Calculated properties

| Compound | Space group | Theory | Result |
|---|---|---|---|
| CaRhBi | Pnma | r2SCAN+rVV10 | volume of the unit cell (Z = 4) 273.2 Å³; volume per atom 22.77 Å³ |
| CsMnAs | P4/nmm | PET-OMat-S (machine-learned potential) | conventional cell volume (6 atoms) 212.9 Å³; volume per atom 35.49 Å³ |
| zincblende NiN | - | DFT-LDA | unit-cell volume 75.30 Å³; number of atoms in the cell 8 |
| HgMgLi$_{2}$Sb$_{2}$ | P-4m2, #115 | r2SCAN+rVV10 | unit cell volume 145.9 Å³; number of formula units Z 1 |
| CdAlPSe | R3m | DFT (PBEsol) | cell volume (hexagonal axes, 12 atoms) 284.4 Å³ |
| Mg2Rh2Zn | P4/mbm | DFT (r2SCAN) | cell volume 160.3 Å³; number of atoms in the cell 10 |
| Ir$_{4}$Ni | I4/mmm, #139 | DFT (r2SCAN) | cell volume V 134.9 Å³; number of atoms in the cell 10 |
| double perovskite WZnSr$_{2}$O$_{6}$ | P2$_{1}$/c, #14 | r2SCANh | unit cell volume 248.4 Å³; number of formula units Z 2; volume per atom 12.42 Å³ |
| NaLaTiO4 | I4mm | DFT (PBEsol) | unit cell volume (14 atoms) 178.1 Å³; volume per atom 12.72 Å³ |
| Nb$_{12}$Li$_{7}$S$_{24}$ | P-1, #2 | MACE-MPA-0 (machine-learned potential) | volume of the conventional unit cell 771.0 Å³; number of atoms in the cell 43 |
| CuAu-I-type Ga$_{2}$SbAs | - | PBE+D3(BJ) | cell volume V 104.3 Å³; number of formula units Z 1 |
| Pb$_{4}$SnSeTe$_{4}$ | C2/m, #12 | MACE-MPA-0 (machine-learned potential) | unit cell volume 675.9 Å³; number of formula units Z 2; volume per atom 33.79 Å³ |
| Al$_{3}$Sc$_{2}$BN$_{6}$ | P3m1, #156 | MACE-MPA-0 (machine-learned potential) | unit cell volume (Z = 1) 133.9 Å³; volume per atom 11.16 Å³ |
| RhMo$_{4}$B$_{4}$ | C2/m, #12 | DFT (r2SCAN) | volume of the conventional unit cell (18 atoms) 193.9 Å³ |
| Heusler SnCo$_{2}$Sc | - | DFT (PBE) | unit cell volume (Z = 4) 239.4 Å³ |
| Sn$_{2}$BeOF$_{4}$ | C2/m, #12 | r2SCAN+rVV10 | unit cell volume 439.0 Å³; number of formula units Z 4; volume per atom 13.72 Å³ |